DFT (LDA) gives Ni a conventional cell volume of 40.12 Å³ and a number of atoms in the cell of 4. PET-OMAD-S (machine-learned potential) predicts that Ag2HgGeSe2Te2 (Fmm2, no. 42) has a conventional cell volume (32 atoms) of 913.8 Å³. BEEF-vdW predicts that NbRu3Si4 (R3, no. 146) has a conventional cell volume (hexagonal axes) of 333.5 Å³, a number of formula units Z of 3 and a volume per atom of 13.89 Å³. SevenNet-l3i5 (machine-learned potential) predicts that Co5Pd (P-6m2) has a conventional cell volume (6 atoms) of 70.88 Å³ and a volume per atom of 11.81 Å³. PBEsol0 predicts that MgBePb2P4 (I-4) has a conventional cell volume of 363.0 Å³ and a number of formula units Z of 2. DFT-PBEsol predicts that NaAcPb2SeS3 (Imm2) has a conventional cell volume of 427.7 Å³ and a number of atoms in the cell of 16. r²SCAN+rVV10 predicts that Ca3Mg2Au2P4 (P-3m1, no. 164) has a conventional cell volume (Z = 1) of 230.4 Å³. TM predicts that MgRuIrSn (F-43m) has a conventional cell volume (16 atoms) of 246.9 Å³. DFT (r2SCAN) predicts that ThZrN2 (R-3m, no. 166) has a conventional cell volume (hexagonal axes, Z = 3) of 172.0 Å³. PET-OMAD-S (machine-learned potential) gives ilmenite MgTiO3 a conventional cell volume (hexagonal axes, 30 atoms) of 305.8 Å³. DFT-PBEsol predicts that La4Ag2As4SO (Cm, no. 8) has a conventional cell volume (24 atoms) of 556.5 Å³. DFT (r2SCAN) gives PbCu2O2 (C2/c, no. 15) a conventional cell volume (Z = 4) of 300.6 Å³ and a volume per atom of 15.03 Å³. MEAM (force field) predicts that Mg5Y (C2/m, no. 12) (remark: doubtful: it relaxed to a cell whose proportions differ from the given one's by over 8%) has a conventional cell volume of 286.9 Å³ and a number of atoms in the cell of 12. DFT-PBEsol predicts that LaGe3 (P63/mmc) has a conventional cell volume of 168.6 Å³, a number of formula units Z of 2 and a volume per atom of 21.08 Å³. rVV10 predicts that TiNbSe4 (P2/m, no. 10) has a conventional cell volume of 135.5 Å³ and a number of atoms in the cell of 6. SevenNet-l3i5 (machine-learned potential) gives beta-Ge3N4 a conventional cell volume (Z = 2) of 177.7 Å³ and a volume per atom of 12.69 Å³. PET-MAD-S 1.6 (machine-learned potential) gives Ga2SbP (P-4m2, no. 115) a conventional cell volume (4 atoms) of 97.30 Å³. DFT (r2SCAN) gives Ni3CdN (Pm-3m) a conventional cell volume of 55.60 Å³ and a number of atoms in the cell of 5. BEEF-vdW gives Li2GeI4 (I4/mmm, no. 139) a conventional cell volume (14 atoms) of 531.9 Å³. PET-MAD-S 1.6 (machine-learned potential) predicts that ZnSnN2 (R3m, no. 160) has a conventional cell volume (hexagonal axes, Z = 3) of 162.8 Å³. MS-PBEl gives BaCaIr2N2 (P-4m2, no. 115) a conventional cell volume of 113.3 Å³, a number of formula units Z of 1 and a volume per atom of 18.88 Å³. SG4 gives Mg3Pd6Ag2Au (C2/m, no. 12) a conventional cell volume (Z = 2) of 371.5 Å³. DFT (r2SCAN) gives KInAs (C2/m, no. 12) a conventional cell volume of 374.7 Å³ and a number of atoms in the cell of 12. DFT (r2SCAN) predicts that NaCaCdInBr6 (R3, no. 146) has a conventional cell volume (hexagonal axes, Z = 3) of 961.9 Å³. DFT (LDA) gives InGa3AsSb3 (Pm, no. 6) a conventional cell volume (8 atoms) of 222.6 Å³. DFT (r2SCAN) gives Ta2Ag (P-1, no. 2) a conventional cell volume (6 atoms) of 107.6 Å³. HSE06+D3(BJ) predicts that As4Se5 (P2_1/m, no. 11) has a conventional cell volume of 463.1 Å³ and a number of formula units Z of 2. r²SCAN+rVV10 predicts that Ca2AsI (R-3m, no. 166) has a conventional cell volume (hexagonal axes, 12 atoms) of 365.0 Å³ and a volume per atom of 30.42 Å³. r²SCAN+U gives V3MoO6 (R3) a conventional cell volume (hexagonal axes) of 318.0 Å³, a number of formula units Z of 3 and a volume per atom of 10.60 Å³. DFT (r2SCAN) gives Li2LaAl4 (R-3m, no. 166) a conventional cell volume (hexagonal axes, Z = 3) of 423.8 Å³. DFT (r2SCAN) gives Rb2LiWBr6 (P-6m2, no. 187) a conventional cell volume of 625.2 Å³, a number of formula units Z of 2 and a volume per atom of 31.26 Å³. LC-ωPBE predicts that Au2ZnSiS4 (I-4, no. 82) has a conventional cell volume (Z = 2) of 318.8 Å³ and a volume per atom of 19.92 Å³.